First-principles data

- AsO4Ta in Pna2_1: DFT (r2SCAN) self-trapping energy EST of a hole 0.54 eV, STH level depth 1.72 eV